{"compound": "Im-3m Nb(110) on Ibam SiSe2(010)", "method": "r2SCAN+rVV10", "shortest distance across the interface [angstrom]": 2.45, "dipole potential step across the interface [eV]": -0.21}
{"compound": "monoclinic La3As2Se", "space_group": "C2/m", "method": "r2SCAN+SOC", "near-Fermi-level density of states (DOS, window half-width ≈ 0.4 eV) [states/eV per atom]": 0.344}